Simulation summary

| compound | space group | method | remark | result |
|---|---|---|---|---|
| half-Heusler NbRuSb | F-43m | r2SCAN+SOC | The undoped crystal's own electrons and holes change the coefficient by 10 μV/K or more up to 10¹⁸ per cm³ at 600 K and up to 10¹⁹ at 900 K, and the second set's often at heavier doping and lower temperature too. Those values, of which some even have their sign reversed, hang on the gap, and on giving electrons and holes the same relaxation time. HSE06 gives these bands a gap of 1.00 eV | undoped Seebeck coefficient with scattering by density of states (300 K) -856 μV/K; undoped Seebeck coefficient with scattering by density of states (600 K) -460 μV/K; undoped Seebeck coefficient with scattering by density of states (900 K) -318 μV/K |
| ottemannite Sn2S3 | Pnma | HSE06+SOC | - | undoped Seebeck coefficient with scattering by density of states (600 K) 174 μV/K; undoped Seebeck coefficient with scattering by density of states (900 K) 114 μV/K |
| hexagonal Al1 Mg1 Y1 | P-62m | HSE06+SOC | - | undoped Seebeck coefficient with scattering by density of states (300 K) 5 μV/K; undoped Seebeck coefficient with scattering by density of states (600 K) 10 μV/K; undoped Seebeck coefficient with scattering by density of states (900 K) 7 μV/K |
| tetragonal Ag2 Be1 S4 Sn1 | I-42m | r2SCAN+SOC | The undoped crystal's own electrons and holes change the coefficient by 10 μV/K or more up to 10¹⁹ per cm³ at 900 K, and the second set's often at heavier doping and lower temperature too. Those values, of which some even have their sign reversed, hang on the gap, and on giving electrons and holes the same relaxation time. r2SCAN usually makes a gap too narrow. HSE06 gives these bands a gap of 1.45 eV | undoped Seebeck coefficient with scattering by density of states (600 K) -638 μV/K; undoped Seebeck coefficient with scattering by density of states (900 K) -412 μV/K |